Crystal  Symmetry  Method  Result
KGaSnSeS3  P1  HSEsol  unit cell volume 197.0 Å³; number of atoms in the cell 7
AlIn<sub>2</sub>P<sub>2</sub>Sb  #44  PBE  unit cell volume (Z = 2) 329.5 Å³
WHf<sub>2</sub>CN<sub>2</sub>  #156  PBEsol  volume of the conventional unit cell 67.39 Å³; number of atoms in the cell 6
Ni<sub>2</sub>Nb  #139  r²SCAN  unit cell volume 77.95 Å³; number of atoms in the cell 6; volume per atom 12.99 Å³
In<sub>2</sub>NAs  #156  MACE-MPA-0 (machine-learned potential)  volume of the unit cell (Z = 1) 87.56 Å³
Cd<sub>2</sub>CaAs<sub>2</sub>  #164  PBE  volume of the conventional unit cell 124.2 Å³; number of atoms in the cell 5
ZrSiN<sub>2</sub>  #59  PET-OMat-S (machine-learned potential)  unit-cell volume 80.82 Å³; number of formula units Z 2
C<sub>2</sub>H<sub>12</sub>F<sub>6</sub>N<sub>6</sub>Ti  #12  PET-OMat-S+D3(BJ) (machine-learned potential)  unit cell volume (Z = 2) 525.4 Å³; volume per atom 9.730 Å³